DFT results

| Formula | Symmetry | Method | Result |
|---|---|---|---|
| Cu$_{3}$ZnGe (copper zinc germanide) | R-3m, no. 166 | DFT (r2SCAN) | permittivity at 633 nm (ε1) -22; permittivity at 633 nm (ε2) 23 |
| Ti$_{2}$IrCu intermetallic | Fm-3m, no. 225 | DFT (r2SCAN) | wavelength (dip in reflectance) 620 nm; reflectance (dip in reflectance) 37 % |